{"compound": "Bi2Ni3Mn2O12", "space_group": "R-3", "method": "r2SCAN meta-GGA", "largest site-resolved magnetic moment [μB]": 2.51, "saturation magnetization [T]": 0.24, "energetic preference for ferromagnetism over the lowest-lying alternative ordering [meV per magnetic atom]": -30}
{"compound": "CaCdS2", "space_group": "P3m1", "method": "HSEsol", "computed smallest direct gap [eV]": 2.59, "density [g cm⁻³]": 3.75, "signed distance to the hull of all other phases (positive above) [meV atom⁻¹]": 115}
{"compound": "LuAuO2", "space_group": "R-3m", "method": "r2SCANh", "formation energy from the elements [eV/atom]": -2.4}
{"compound": "silver indium telluride (AgInTe2)", "space_group": "I-42d", "method": "r2SCAN+rVV10", "density [g cm⁻³]": 5.93, "signed distance to the hull of all other phases (positive above) [meV atom⁻¹]": -20, "cohesive energy per atom [eV/atom]": 3.03, "observed": "density 6.05 g/cm³ (chalcopyrite, 298 K), cohesive energy 2.68 eV per atom (mass spectrometry)"}
{"compound": "InBP2", "space_group": "P3m1", "method": "PET-OMAD-S (machine-learned potential)", "modulus of rigidity (Hill average) [GPa]": 44.97, "VRH Young's modulus [GPa]": 115.5, "stiffness matrix element C11 [GPa]": 125.8, "stiffness matrix element C12 [GPa]": 50.99, "stiffness matrix element C13 [GPa]": 61.02, "stiffness matrix element C33 [GPa]": 243.6}
{"compound": "Y3ZnCl3", "space_group": "Pm-3m", "method": "DFT (PBEsol)", "cell volume per atom [Å3/atom]": 24}
{"compound": "full-Heusler TiFe2Sn", "system": "cobalt replacing iron, with 25% cobalt", "method": "DFT (PBE)", "mean density of states in a window of roughly ±0.4 eV centred on EF [states/eV per atom]": 0.482, "total spin magnetic moment of the cell [μB]": 0.991, "maximum atom-resolved spin moment [μB]": 0.701}
{"compound": "Cs3PdPb5Te", "space_group": "P21/m", "system": "non-spin-polarized", "method": "r2SCAN+rVV10", "cell volume per atom [Å3/atom]": 41}
{"compound": "KAuTe", "space_group": "P63/mmc", "method": "r2SCAN meta-GGA", "density [g cm⁻³]": 6.42, "signed distance to the hull of all other phases (positive above) [meV atom⁻¹]": -49, "cohesive energy per atom [eV/atom]": 2.95}
{"compound": "tetragonal lanthanum dicarbide", "space_group": "I4/mmm", "method": "r2SCAN meta-GGA", "bulk resistivity at room temperature [micro-ohm cm]": 16}
{"compound": "LiReO4", "space_group": "I41/a", "method": "r2SCAN meta-GGA", "density [g cm⁻³]": 5.64, "signed distance to the hull of all other phases (positive above) [meV atom⁻¹]": 69, "cohesive energy per atom [eV/atom]": 5.34, "observed": "LiReO4 (phase not stated): density 4.61 g/cm³"}
{"compound": "C2N2S", "space_group": "Fmm2", "method": "r2SCAN+D4", "density [g cm⁻³]": 1.39, "signed distance to the hull of all other phases (positive above) [meV atom⁻¹]": 674}
{"compound": "Mo2S3Se", "space_group": "Cm", "system": "nanosheet, 2 ML", "method": "r2SCAN+D3(BJ)", "energy of cleavage [J/m2]": 0.5}
{"compound": "gamma-molybdenum monocarbide", "method": "r2SCAN meta-GGA", "density [g cm⁻³]": 8.67, "signed distance to the hull of all other phases (positive above) [meV atom⁻¹]": -60, "cohesive energy per atom [eV/atom]": 6.78, "electronic density of states at the Fermi level N(EF) [per eV per atom]": 0.19, "observed": "density 8.7 g/cm³ (γ, hexagonal)"}
{"compound": "Li3GaP2", "space_group": "Ibam", "method": "DFT (PBE)", "density [g cm⁻³]": 2.51, "signed distance to the hull of all other phases (positive above) [meV atom⁻¹]": -18, "cohesive energy per atom [eV/atom]": 3.04, "observed": "Li3GaP2 (fluorite type): density 2.48 g/cm³"}
{"compound": "double perovskite K2NaGaF6", "method": "r2SCAN meta-GGA", "static relative permittivity": 7}
{"compound": "SiH", "space_group": "Pnma", "method": "r2SCAN meta-GGA", "formation energy from the elements [eV/atom]": 0.0}
{"compound": "LiGa2", "space_group": "Imma", "method": "r2SCAN meta-GGA", "total magnetic moment per atom [Bohr magnetons per atom]": 0.0}
{"compound": "CaC2-II", "space_group": "C2/c", "method": "r2SCAN meta-GGA", "density [g cm⁻³]": 2.21, "cohesive energy per atom [eV/atom]": 5.91, "observed": "density 2.17 g/cm³ (II, X-ray density)"}
{"compound": "800 °C-grown Ge with 10^20.5/cm³ Ga doping", "method": "HSE (25% exact exchange in Si, 33% in Ge) defect energies with mass action", "remark": "in holes, at the solubility limit", "log10 doping limit (cm⁻³)": 20.64}
{"compound": "RbNa2FeO2", "space_group": "I4/mmm", "method": "r2SCAN meta-GGA", "largest site-resolved magnetic moment [μB]": 2.53, "saturation magnetization [T]": 0.00, "energetic preference for ferromagnetism over the lowest-lying alternative ordering [meV per magnetic atom]": -13}
{"compound": "HoCu3Br6", "space_group": "R3", "method": "r2SCAN meta-GGA", "largest e33 over all crystal orientations [C/m²]": 0.13, "largest transverse piezoelectric stress coefficient e31,f of a film clamped in plane [C/m²]": 0.21, "maximum energy harvesting figure of merit e31,f²/ε [GPa]": 0.8, "hydrostatic piezoelectric coefficient dh [pC/N]": 8.9, "lowest principal piezoelectric d coefficient (E ∥ polar axis) [pC/N]": -1.5}
{"compound": "CdBeSSe", "space_group": "R3m", "method": "PW91", "effective mass of electrons [m_e]": 0.18}
{"compound": "Pd3PtAl3Si", "space_group": "R3", "method": "DFT (PBEsol)", "maximum-to-minimum directional resistivity ratio": 1.22, "phonon-limited resistivity along the most conductive direction at room temperature [micro-ohm cm]": 16.11, "ρ(300 K) for 8 nm × 8 nm wire [micro-ohm cm]": 30.4, "Drude scattering time τ at room temperature [fs]": 14.5, "DFT-PBEsol intraband plasma frequency [eV]": 4.28, "electron-phonon resistivity at 77 K in the Ziman approximation [micro-ohm cm]": 2.93}
{"compound": "CaPb3", "space_group": "Pm-3m", "method": "PET-OMAD-S (machine-learned potential)", "Debye temperature from elastic constants [K]": 137.5}
{"compound": "LiPd4SiI3", "space_group": "P4/mmm", "method": "r2SCAN+rVV10", "density [g cm⁻³]": 6.69, "signed distance to the hull of all other phases (positive above) [meV atom⁻¹]": 97, "cohesive energy per atom [eV/atom]": 3.74, "electronic density of states at the Fermi level N(EF) [per eV per atom]": 0.25}
{"compound": "Zr6CoTl2", "space_group": "P-62m", "method": "r2SCAN meta-GGA", "rigidity modulus [GPa]": 49, "Young's modulus of elasticity [GPa]": 127}
{"compound": "MgCoH3", "space_group": "Pnma", "system": "transition: Néel", "method": "r2SCAN linear response, mean field", "mean-field Néel temperature T_N from linear-response theory [K]": 1307}
{"compound": "Ti5Te4", "space_group": "I4/m", "method": "r2SCAN meta-GGA", "density [g cm⁻³]": 6.18, "signed distance to the hull of all other phases (positive above) [meV atom⁻¹]": -72, "cohesive energy per atom [eV/atom]": 4.39}
{"compound": "NaCu7O4", "space_group": "C2/m", "system": "+3% shear strain between [010] and [001]", "method": "DFT (PBE)", "computed smallest valence-to-conduction band gap at the same k-point [eV]": 0.779}
{"compound": "K3CuMo2O8", "space_group": "C2/c", "method": "HSE06 hybrid DFT", "computed smallest direct gap [eV]": 3.26}
{"compound": "NiPdZn2", "space_group": "I4/mmm", "method": "r2SCAN meta-GGA", "bulk resistivity at room temperature [micro-ohm cm]": 4}